formula & space group & method & CBM effective mass [m₀] \\
\hline
Al$_4$NP$_2$As & P-4m2, no. 115 & r2SCAN meta-GGA & 0.24 \\
NpSc$_3$K$_3$Te$_8$ & R-3m, no. 166 & r2SCAN+rVV10 & 3.50 \\